Computed values

At the r²SCAN+rVV10 level, Br6 Rb1 Sc1 Y1 (P-31c) shows a unit cell volume of 652.0 Å³ and a number of formula units Z of 2.

According to r2SCAN, Cu3 O4 Ru1 (C2/m) has a unit cell volume (Z = 4) of 363.2 Å³.